IBrCl2 in P-1; r2SCAN+rVV10; enthalpy of formation: -0.25 eV/atom